DFT results

hexagonal Si3N4(0001) with a trigonal Nd2O3(0001) overlayer was studied in r2SCAN+rVV10 with HSE06 band edges (remark: 4f levels left out), where its valence band offset of Nd2O3 with respect to Si3N4 equals -2.14 eV and its conduction band offset of Nd2O3 with respect to Si3N4 equals -2.66 eV.